Within PBEsol, harmonic, Ir₂SnSe₂S (Pm, monoclinic) (element: Sn) is found to have a PBEsol first phonon gap edge ratio (upper/lower, 1 if gapless) of 1.03, a harmonic ZPVE at the GGA-PBEsol level of 35.2 meV atom⁻¹, a vibrational entropy at 298 K (PBEsol) of 184.2 J/(mol K), an average Sn vibrational frequency (PBEsol) of 154 cm⁻¹, a PBEsol average force constant of tin of 189 N/m and a 1D u_rms (Sn, 0 K, PBEsol) of 0.0329 Å.
Mg2CoMoO6 (R3) was studied in PBEsol, harmonic, where its PBEsol first phonon gap edge ratio (upper/lower, 1 if gapless) equals 1.03, its harmonic ZPVE at the GGA-PBEsol level equals 65.8 meV atom⁻¹ and its vibrational entropy at 298 K (PBEsol) equals 179 J/(mol K).
NaBeAs (P63/mmc) (element: Na) was studied in PBEsol, harmonic, where its PBEsol first phonon gap edge ratio (upper/lower, 1 if gapless) equals 1.29, its harmonic ZPVE at the GGA-PBEsol level equals 47.9 meV atom⁻¹, its vibrational entropy at 298 K (PBEsol) equals 82.8 J/(mol K), its average Na vibrational frequency (PBEsol) equals 147 cm⁻¹, its PBEsol average force constant of sodium equals 31 N/m and its 1D u_rms (Na, 0 K, PBEsol) equals 0.0726 Å.
Within PBEsol, harmonic, NiTeSe (C2/m) is found to have a PBEsol first phonon gap edge ratio (upper/lower, 1 if gapless) of 1.29, a harmonic ZPVE at the GGA-PBEsol level of 28.0 meV atom⁻¹, a vibrational entropy at 298 K (PBEsol) of 109.2 J/(mol K) and a PBEsol harmonic phonon heat capacity C_V at 298 K of 71.1 J/(mol K).
Within PBEsol, harmonic, LiSbTeO6 (P312) (element: Li) is found to have a PBEsol first phonon gap edge ratio (upper/lower, 1 if gapless) of 1.22, a harmonic ZPVE at the GGA-PBEsol level of 70.1 meV atom⁻¹, a vibrational entropy at 298 K (PBEsol) of 171.0 J/(mol K), a PBEsol harmonic phonon heat capacity C_V at 298 K of 166.5 J/(mol K), an average Li vibrational frequency (PBEsol) of 165 cm⁻¹ and a 1D u_rms (Li, 298 K, PBEsol) of 0.229 Å.
Na₂S (P6̄2m, hexagonal) was studied in PBEsol, harmonic, where its PBEsol first phonon gap edge ratio (upper/lower, 1 if gapless) equals 1, its harmonic ZPVE at the GGA-PBEsol level equals 30.2 meV atom⁻¹ and its vibrational entropy at 298 K (PBEsol) equals 100.8 J/(mol K). Measurements on Na2S (cubic, Fm-3m) find a standard entropy of 96.2 J/(mol K) (298 K).
Within PBEsol, harmonic, β′-ZnCu (element: Zn) is found to have a PBEsol first phonon gap edge ratio (upper/lower, 1 if gapless) of 1, a harmonic ZPVE at the GGA-PBEsol level of 27.6 meV atom⁻¹, a vibrational entropy at 298 K (PBEsol) of 73.0 J/(mol K), a PBEsol harmonic phonon heat capacity C_V at 298 K of 47.6 J/(mol K), an average Zn vibrational frequency (PBEsol) of 155 cm⁻¹ and a 1D u_rms (Zn, 298 K, PBEsol) of 0.111 Å. Experimentally, ZnCu (Pm-3m) has a heat capacity of 49.2 J/(mol K) (298 K).